When CaAuP [#216] is calculated with DFT (r2SCAN), the total magnetic moment per formula unit is 0.00 μB. When warwickite-type MgGaO(BO3) is calculated with DFT (r2SCAN), the total magnetic moment per formula unit is 0.00 μB. We ran r²SCAN+U on NaVF4 [#14] and found that its total magnetic moment per formula unit is 0.00 μB. We ran DFT (r2SCAN) on La2WN3 [#12] and found that its total magnetic moment per formula unit is 0.00 μB. We ran DFT (r2SCAN) on KTlSe [#198] and found that its total magnetic moment per formula unit is 0.00 μB. We ran DFT (r2SCAN) on CaCo2NiB2 [Cmmm] and found that its total magnetic moment per formula unit is 0.00 μB. When Ti4CuAg5 [#38] is calculated with HISS (remark: another spin order may be lower), the total magnetic moment per formula unit is 5.21 μB. We ran DFT (LDA) on HgMnS2 [#160] (remark: not the ground state) and found that its total magnetic moment per formula unit is 4.97 μB. When CsNi20N4 [#123] is calculated with DFT (r2SCAN) (remark: the magnetic order is undecided), the total magnetic moment per formula unit is 8.51 μB. When Ti2Ag3 [#139] is calculated with HISS (remark: another spin order may be lower), the total magnetic moment per formula unit is 2.71 μB. When BaSr8Ca3 [#162] is calculated with DFT (r2SCAN), the total magnetic moment per formula unit is 1.60 μB. We ran hybrid DFT (HSE06) on CaReBr5Cl [P1] (remark: not the ground state) and found that its total magnetic moment per formula unit is 3.00 μB. When CsKUBr6 [#216] is calculated with DFT-PBEsol (remark: another spin order may be lower), the total magnetic moment per formula unit is 2.00 μB. We ran r²SCAN+rVV10 on VMo2TaS8 [#156] (remark: another spin order may be lower) and found that its total magnetic moment per formula unit is 1.60 μB. When double perovskite Ba2YbTaO6 is calculated with r²SCAN+rVV10, the total magnetic moment per formula unit is 1.0 μB. When ThB6 [#221] is calculated with DFT (r2SCAN), the total magnetic moment per formula unit is 0.00 μB.